Simulation summary

- ZnSbP (P3m1): rVV10 elastic constant C$_{13}$ 34.81 GPa, elastic constant C$_{33}$ 75.44 GPa, elastic constant C$_{44}$ 2.69 GPa, Hill-averaged Poisson ratio 0.389
- zircon-type scandium vanadate: r²SCANh onset of the high-absorption region (α ≥ 10/μm) 4.768 eV, reflectance at 589 nm 14.59 %, index of refraction at 589 nm 2.236, optical constant k at λ = 589 nm 0.000, index of refraction at 193 nm 2.568, optical constant k at λ = 193 nm 1.011